Computed values

formula, space group, case, theory, remark, result
half-Heusler GaPtTa, -, "Ga-site Si, in the growth that favours it most", r2SCAN with HSE06 band edges, further charges may be stable, formation energy with Fermi level in mid gap 0.16 eV
orthorhombic CuLuSrS3, "Cmcm, orthorhombic", "S-site F, site 8f at 0 0.37 0.56, in the growth that favours it most", r2SCAN with HSE06 band edges, -, formation energy with Fermi level in mid gap 1.41 eV
trigonal RuMgBiO6, "P-31c, trigonal", at 600 K, r2SCAN, -, lattice thermal conductivity 2.3 W/(m K); isotopically pure lattice thermal conductivity 2.3 W/(m K); lattice thermal conductivity in 100 nm grains 1.9 W/(m K); lattice thermal diffusivity 0.70 mm²/s; isochoric heat capacity 3.24 MJ/(m³ K); heat capacity weighted anharmonic linewidth percent of frequency 5.5
CuAu3(111)/hexagonal La(0001), -, -, r2SCAN+rVV10, -, work of separation 2.81 J/m²; shortest distance across 2.78 Å; contact potential 1.78 eV
orthorhombic Cu3PtLa2, "Pmm2, orthorhombic", -, r2SCAN, -, elastic constant (C44) 7.4 GPa; elastic constant (C55) 15.7 GPa; elastic constant (C66) 20.1 GPa
Y6GaSb2, P-62m, -, r2SCAN+rVV10, -, elastic constant (C11) 114 GPa; elastic constant (C12) 47.5 GPa; elastic constant (C13) 44.9 GPa; elastic constant (C33) 87.4 GPa; elastic constant (C44) 44.7 GPa
monoclinic PbFe3P4O14, "P21/c, monoclinic", -, r2SCAN+U, -, bulk over shear modulus 2.07; longitudinal sound speed 5.92 km/s; transverse sound speed 3.20 km/s; mean sound speed 3.58 km/s; Debye temperature 466 K; minimum lattice thermal conductivity 1.3 W/(m K)
Sc(NH3)Cl3, P-1, -, r2SCAN+rVV10 and r2SCAN, -, strongest infrared line 3414 cm-1; strongest infrared line's intensity 581 km/mol; total infrared intensity 3081 km/mol; highest polar longitudinal frequency 3506 cm-1
amorphous Al77Hf17Sr6 oxide, -, -, r2SCAN+rVV10, a learned potential made the glass; this method failed its lab check; its conductivities tend to be low, Allen-Feldman thermal conductivity (100 K) 0.420 W/(m K); Allen-Feldman thermal conductivity (150 K) 0.654 W/(m K); Allen-Feldman thermal conductivity (200 K) 0.840 W/(m K); Allen-Feldman thermal conductivity (250 K) 0.980 W/(m K); Allen-Feldman thermal conductivity (400 K) 1.22 W/(m K); Allen-Feldman thermal conductivity (500 K) 1.30 W/(m K)
trigonal Hf3TeS5(0001) slab, "P31m, trigonal", -, r2SCAN+rVV10, -, surface energy 0.1 J/m²
hexagonal CuDyGe, "P63mc, hexagonal", -, r2SCAN with spin–orbit coupling, "The undoped crystal's own electrons and holes change the coefficient by 10 μV/K or more up to 10²¹ per cm³ at 300 K, up to 10²¹ at 600 K and up to 10²¹ at 900 K, and the second set's often at heavier doping and lower temperature too. Those values, of which some even have their sign reversed, hang on the overlap, and on giving electrons and holes the same relaxation time. r2SCAN can close a real gap. In the DFT code and without spin-orbit coupling, HSE06 gives these bands no gap", "undoped conductivity over relaxation time (a, 300 K) 130 ×10¹⁸ per Ω m s; undoped conductivity over relaxation time (a, 600 K) 130 ×10¹⁸ per Ω m s; undoped conductivity over relaxation time (a, 900 K) 130 ×10¹⁸ per Ω m s; undoped conductivity over relaxation time (c, 300 K) 39 ×10¹⁸ per Ω m s; undoped conductivity over relaxation time (c, 600 K) 41 ×10¹⁸ per Ω m s; undoped conductivity over relaxation time (c, 900 K) 47 ×10¹⁸ per Ω m s"
MgCoBO4, Pnma, Co on Mg's site, r2SCAN with HSE06 band edges, -, unpaired electrons (charge +1) 0.00; unpaired electrons (charge 0) 3
"crystalline Ta3NbN4 in contact with amorphous Al2O3, with 4.5 O/nm² at the interface", -, -, r2SCAN, a learned potential made the glass; this method failed its lab check, effective work function 4.914 eV
orthorhombic Co3FeGe, "Cmcm, orthorhombic", -, r2SCAN+rVV10, -, theoretical band gap 0.0 eV
In3TeSe3, R-3m, random alloy, r2SCAN+rVV10, -, mean nearest neighbour distances (In–Te) 2.97 Å; mean nearest neighbour distances (In–Se) 2.86 Å
monoclinic Au7Pd2Ca3, "C2/m, monoclinic", "Ca-site Zr (20-fold site), 1 in 9", PBEsol, -, density of states within about 0.4 eV of the Fermi level 0.461 states/eV per atom
monoclinic La4N2S3, "C2/m, monoclinic", -, r2SCAN+rVV10, -, mean electron mass 1.10 electron masses
cubic MnK6F8, "Fm-3m, cubic", -, r2SCAN+U, -, energy above hull 14 meV/atom; density 2.55 g/cm³
monoclinic NpPdSrSe3, "P21/m, monoclinic", -, r2SCAN+rVV10, -, "sizes of spin moments (with spin-orbit coupling, Np) 3.25 μB; net spin moment (with spin-orbit coupling) 3.31 μB per formula unit"
orthorhombic Al3LiGeSb2, "Imm2, orthorhombic", -, r2SCAN, -, electronic permittivity by r2SCAN 11.57
Na3Ca2AuO6, C2/m, -, r2SCAN, -, mean electron mass 1.80 electron masses
tetragonal Ir2Rh9Cr, "P4/mmm, tetragonal", -, r2SCAN, -, states at Fermi level with spin-orbit coupling 1.04 per eV per atom; cohesive energy with spin-orbit coupling 5.35 eV/atom
Li53N18H, P3m1, (11-20) surface, r2SCAN, -, surface energy 1.0 J/m²
orthorhombic GaKCl4, "Pnma, orthorhombic", -, r2SCAN+rVV10, -, gap slope with pressure 21.2 meV/GPa; theoretical gap slope with log volume -0.31 eV; theoretical least direct gap slope with log volume -0.31 eV; hydrostatic bulk modulus 14.8 GPa